First-principles data

- YHg2 [P6/mmm]: r2SCAN electrons per atom (filled shells, Y 4d) 2.5, band centre from the Fermi level (filled shells, Y 4d) -2.20 eV, electrons per atom (filled shells, Hg 5d) 9.9, band centre from the Fermi level (filled shells, Hg 5d) -7.86 eV
- Y3Ag2Zn9 intermetallic [#71]: r2SCAN electrons per atom (filled shells, Y 4d) 2.7, band centre from the Fermi level (filled shells, Y 4d) -2.10 eV, electrons per atom (filled shells, Ag 4d) 9.8, band centre from the Fermi level (filled shells, Ag 4d) -5.21 eV, electrons per atom (filled shells, Zn 3d) 10, band centre from the Fermi level (filled shells, Zn 3d) -7.48 eV
- V6AlSn intermetallic [#200]: r2SCAN electrons per atom (filled shells, Sn 5p) 3.3, band centre from the Fermi level (filled shells, Sn 5p) -3.44 eV
- aluminum niobium telluride (AlNb2Te4) [#14]: r2SCAN+rVV10 electrons per atom (filled shells, Al 3p) 2.1, electrons per atom (filled shells, Nb 4d) 4.4, band centre from the Fermi level (filled shells, Nb 4d) -2.09 eV, electrons per atom (filled shells, Te 5s) 1.7, band centre from the Fermi level (filled shells, Te 5s) -11.10 eV, electrons per atom (filled shells, Te 5p) 4.2